C4H9N4Sb (P-1)
functional: r²SCAN+rVV10
G: 5.2 GPa
E: 13.4 GPa
Poisson ratio (ν): 0.28
mass density: 2.12 g/cm^3
incompressibility K: 9.7 GPa
A_U: 3.3

LiCaO (P4/nmm), (111) surface
functional: r2SCAN meta-GGA
surface energy: 0.66 J/m²

BaSrMgAsP (Cmc21)
functional: r²SCAN+rVV10
ΔE_f: -1.28 eV/atom

GdYbAg2 (Fm-3m)
functional: r2SCAN meta-GGA
DOS at E_F with SOC: 1.44 per eV per atom

Ca3Mn2Ir2O12 (P1)
functional: r²SCAN+U
Mn 3d orbital occupancy per atom: 4.8
mean energy of the filled manganese 3d states measured from the Fermi level: -4.60 eV
Ir 5d orbital occupancy per atom: 6.2
mean energy of the filled iridium 5d states measured from the Fermi level: -5.03 eV
O 2p orbital occupancy per atom: 5.0
mean energy of the filled oxygen 2p states measured from the Fermi level: -3.74 eV

La2Te2S (Cmc21), at 300 K
functional: r²SCAN+rVV10
cubic-to-harmonic force ratio in percent at classical thermal displacements: 19
percentage contribution of four-phonon processes to the scattering of heat-carrying phonons: 7
coherences' conductivity κ_C as a percentage of total lattice thermal conductivity: 6

PbAl2Ti2O8 (P-3)
functional: r2SCAN meta-GGA
mean atoms-in-molecules (AIM) basin volume for Pb: 22.4 Å³
mean atoms-in-molecules (AIM) basin volume for Al: 3.6 Å³
mean atoms-in-molecules (AIM) basin volume for Ti: 8.4 Å³
mean atoms-in-molecules (AIM) basin volume for O: 18.1 Å³

Cu2Ga (Pnma)
functional: r2SCAN meta-GGA
density of electronic states at ε_F: 0.24 per eV per atom

Bi6Cr2O15 (Ccc2)
functional: HSE06 hybrid DFT
computed E_g: 3.43 eV

Ba3GdInS6 (R-3c), at 300 K
functional: r²SCAN+rVV10
median MFP of heat-carrying phonons: 37 nm
κ-weighted median phonon speed: 2.3 km/s
median lifetime of heat-carrying phonons: 13 ps

Cu2CdSiSeS3 (Cm), Se vacancy
functional: r²SCAN with HSE06 band edges
PL FWHM (300 K, hole capture, initial charge -1): 0.38 eV

La2CoNi (P21/m)
functional: r2SCAN meta-GGA
average La Bader charge: 1.09 e
average Co Bader charge: -1.02 e
average Ni Bader charge: -1.15 e